Calculated properties

Compound  Space group  Functional  Remark  Result
Ta7LuSr3O22  P312, trigonal  r2SCAN  -  total spin moment 0.00 μB/formula unit
Al2RhMn  P4/mmm, tetragonal  r2SCAN+rVV10  -  net moment per formula unit 2.55 μB
In3Mn  P4_2/mnm, tetragonal  r2SCAN  -  total magnetization per formula unit 0.00 μB
BaSrFe2O5  C2  r2SCAN+rVV10  -  total spin moment 0.00 μB per formula unit
Ru2ZrBa3O9  P4/mmm, tetragonal  PBEsol  another spin order may be lower  magnetic moment per formula unit 3.76 μB
PtNi2  C2/m, monoclinic  r2SCAN  -  total spin moment 2.06 μB per formula unit
Co4NiPtAl6  C2/m  LDA  another spin order may be lower  magnetic moment 1.33 μB per formula unit
GaMnBa2O5  Ima2, orthorhombic  r2SCAN  another spin order may be lower  total magnetization per formula unit 4.00 μB
NbAlInSe5  P-1, triclinic  r2SCAN+rVV10  -  magnetic moment 0.00 μB per formula unit
BaSi2B2O8  Pnma, orthorhombic  r2SCAN  -  magnetic moment per formula unit 0.00 μB
PbNi2Tb  Fm-3m, cubic  r2SCAN  4f moments left out  net moment per formula unit 0.00 μB
Nb4SnB4  Immm  PBE  -  magnetic moment 0.00 μB per formula unit
Gd2MgSeS3  R-3m  r2SCAN  -  net moment 0.00 μB/formula unit
Sr2Mg2Bi3  C2/m  r2SCAN+rVV10  -  magnetic moment 0.00 μB/formula unit
Zn6IrEuBa  P3m1, trigonal  r2SCAN  another spin order may be lower  magnetic moment 7.23 μB/formula unit
MoScBr6  Pmma, orthorhombic  r2SCAN+U  -  total magnetic moment 0.00 μB per formula unit
Be3MgTe4  Pmn2_1, orthorhombic  HSEsol  -  total magnetic moment 0.00 μB per formula unit
Ni5B3  C2  r2SCAN  -  total magnetic moment 0.00 μB per formula unit
Ga4AuRh5  P4/mmm, tetragonal  PBEsol  -  magnetic moment 0.00 μB/formula unit
Cu4CaSrS4  P2/m, monoclinic  r2SCAN+rVV10  -  net magnetic moment 0.00 μB per formula unit
FeClF  Pmmn, orthorhombic  r2SCAN+rVV10  -  total magnetic moment per formula unit 0.00 μB
Co3NiSiPb  P3m1  LDA  another spin order may be lower  total spin moment per formula unit 0.83 μB
Mn2Rb4Cs2O5  C2/m, monoclinic  PBE+U  -  magnetic moment per formula unit 0.00 μB
KTi4S8  I4/m  r2SCAN+rVV10  -  magnetic moment per formula unit 0.00 μB